crystal  space group  system  method  remark  energy of substitution [eV]
Sb4Te3  R-3m, no. 166  P substituting for Sb (site 2 of 4), substitution level 1/32  rVV10  -  0.82
Na3TeH  P6_3/mmc, no. 194  As substituting for Te, substitution level 1/6  DFT (r2SCAN)  -  2.74
MgAl2O4  Cmcm  Co substituting for Mg, 1 in 6  SCAN+rVV10  doubtful: it includes the strain energy of another functional's geometry  3.99
CaLaAl2Si2  P-3m1, no. 164  Zr substituting for Ca, substitution level 1/4  DFT (r2SCAN)  -  0.16
Hf2InN  R-3m, no. 166  C substituting for N, substitution level 1/7  DFT (PBEsol)  -  1.21
Hf2AlGe4  P-4m2, no. 115  W substituting for Hf, substitution level 1/8  hybrid DFT (HSE06)  doubtful: it includes the strain energy of another functional's geometry  2.24
ordered InP0.4As0.6  C2, no. 5  Te substituting for P, substitution level 1/6  DFT (PBEsol)  -  0.53
θ-MnN  I4/mmm  Sb substituting for Mn, 1 in 16  DFT (r2SCAN)  doubtful  3.90
hexagonal VB2  -  Lu substituting for vanadium, substitution level 1/8  MACE-MPA-0 (machine-learned potential)  -  0.89
GdCoSi3  I4mm, no. 107  Ni substituting for Si (5-fold site), substitution level 1/15  SevenNet-0 (machine-learned potential)  -  0.00
Cs2Cd2AsBi  P4mm  Ga substituting for Cd, 1 in 8  DFT (PBEsol)  -  0.22
Pd2Si  Fm-3m, no. 225  Bi substituting for Si, substitution level 1/8  hybrid DFT (HSE06)  doubtful: it includes the strain energy of another functional's geometry  2.21
HfTi3C2As2  P3m1, no. 156  W substituting for Ti (site 1 of 3), substitution level 1/12  SOGGA11  -  1.16
HfNb2CN2  I4mm  F substituting for C, 1 in 5  hybrid DFT (HSE06)  doubtful  -0.93
K4MgCdSn2  P-6m2, no. 187  Ba substituting for K (next to 4 K, 3 Mg and 4 Sn), substitution level 1/16  r2SCAN+SOC  doubtful: it includes the strain energy of another functional's geometry  -0.50
Ti5Sn3  P6_3/mcm, no. 193  Cd substituting for Sn, substitution level 1/12  DFT (r2SCAN)  -  1.41
TaIr  I4_1/amd, no. 141  Ti substituting for Ta, substitution level 1/18  vdW-DF-cx  doubtful: it includes the strain energy of another functional's geometry  -0.58
ordered HgS0.4Te0.6  I-4m2, no. 119  I substituting for S, substitution level 1/10  r2SCAN+D3(BJ)+SOC  doubtful: it includes the strain energy of another functional's geometry  -0.18
tetragonal SrTiO3  I4/mcm, no. 140  Ge substituting for Ti, substitution level 1/8  SOGGA  -  4.15
Rb2Mg3GeP4  C222, no. 21  Si substituting for P, substitution level 1/16  DFT (PBEsol)  -  2.21
Au2CuAlTe4  I-42m  Ag substituting for Cu, 1 in 4  PET-MAD-S 1.6 (machine-learned potential)  -  0.23
Mg2YPd  Cmcm, no. 63  Au substituting for Pd, substitution level 1/6  hybrid DFT (HSE06)  -  0.30
MgNiP  P6_3/mmc, no. 194  Se substituting for P, substitution level 1/8  MACE-MPA-0 (machine-learned potential)  -  0.12
Ba2AuSb  P4/mmm, no. 123  Ca substituting for Ba, substitution level 1/16  hybrid DFT (HSE06)  -  0.40
Ba3MnSn2O9  P-3m1, no. 164  Bi substituting for Sn, substitution level 1/4  WC  doubtful: it includes the strain energy of another functional's geometry  2.47
MgSc2Ni  P4/mmm  Zn substituting for Mg, 1 in 8  GAM  doubtful: it includes the strain energy of another functional's geometry  -0.55
Ta2Nb4CN5  P-6m2  O substituting for N (site 1 of 3), 1 in 20  r2SCAN+D3(BJ)  -  -1.69
open-framework Si (Si24)  -  substitutional Co (site 1 of 3), substitution level 1/60  r2SCAN+rVV10  -  2.23
InSbSnS  R3m, no. 160  Hg substituting for In, substitution level 1/8  r2SCAN+SOC  doubtful: it includes the strain energy of another functional's geometry  0.90
Al8C3N4  R-3m, no. 166  Se substituting for C (4-fold site), substitution level 1/12  r2SCAN+SOC  -  1.36
RuPtNi2Al4  P4/mmm, no. 123  Ag substituting for Pt, substitution level 1/4  DFT (PBEsol)  -  2.23
Sr2CuNi3Sb4  C222, no. 21  Ag substituting for Ni (5-fold site), substitution level 1/9  DFT (LDA)  doubtful: it includes the strain energy of another functional's geometry  0.53